Simulation summary

Sr2Au6ZnAl (C2/m, monoclinic) was studied in r²SCAN, where its interband imaginary permittivity ε″ at 0.5 eV equals 79, its interband imaginary permittivity ε″ at 0.75 eV equals 40, its interband imaginary permittivity ε″ at 1 eV equals 37, its interband imaginary permittivity ε″ at 1.25 eV equals 31, its interband imaginary permittivity ε″ at 1.5 eV equals 22 and its interband imaginary permittivity ε″ at 2 eV equals 14.

Within r²SCAN, Sr2Ir3PtGe4 (P-4m2, tetragonal) is found to have an interband imaginary permittivity ε″ at 3 eV of 7.4 and an interband imaginary permittivity ε″ at 5 eV of 5.9.

La2Pd4AlSn (P-3m1, trigonal) was studied in r²SCAN, where its interband imaginary permittivity ε″ at 0.5 eV equals 83, its interband imaginary permittivity ε″ at 0.75 eV equals 36, its interband imaginary permittivity ε″ at 1 eV equals 20, its interband imaginary permittivity ε″ at 1.25 eV equals 11, its interband imaginary permittivity ε″ at 1.5 eV equals 8.0 and its interband imaginary permittivity ε″ at 2 eV equals 8.0.

Sc6IrIn5 (Immm, orthorhombic) was studied in r²SCAN, where its interband imaginary permittivity ε″ at 3 eV equals 14 and its interband imaginary permittivity ε″ at 5 eV equals 11.